First-principles data

r2SCAN run on silver indium sulfide [R-3m, No. 166] finished: electron–LO-phonon coupling constant αe = 0.992, electron-polaron binding energy Eb = 28 meV, hole Fröhlich coupling constant = 1.23, binding energy of the hole polaron = 35 meV, average LO phonon energy = 28 meV
r2SCAN+rVV10 run on Rb2Sc2ZrTe6 [C2/m] finished: nearest-neighbour bond length d(Zr–Te) = 2.91 Å, nearest-neighbour bond length d(Sc–Te) = 2.93 Å, nearest-neighbour bond length d(Rb–Te) = 3.59 Å